DFT results

La3Ag2NiGa2Sn (Amm2, #38) was studied in r2SCAN+rVV10, where its volume per atom equals 22.8 Å^3/atom.
Within r2SCAN with HSE06 band edges, Ta on In's site in Sr2InTaO6 (P21/c) (in the growth that favours it most) (remark: further charges may be stable) is found to have a defect formation energy E^f for a mid-gap Fermi level of -1.06 eV.
Ba2Ag3InAl4 (P-4m2, #115) was studied in DFT (r2SCAN), where its mean Bader effective charge Q_B of Ba equals 1.22 e, its mean Bader effective charge Q_B of Ag equals -1.35 e, its mean Bader effective charge Q_B of In equals -0.68 e and its mean Bader effective charge Q_B of Al equals 0.58 e.
Pd6Ag2Cu3 (R-3m) was studied in PET-OMat-S (machine-learned potential), where its Voigt–Reuss–Hill shear modulus equals 50.19 GPa, its Young's modulus (Voigt–Reuss–Hill average) equals 134.5 GPa, its single-crystal elastic constant C11 equals 221.7 GPa, its single-crystal elastic constant C12 equals 101.5 GPa, its single-crystal elastic constant C13 equals 93.98 GPa and its single-crystal elastic constant C33 equals 237.1 GPa.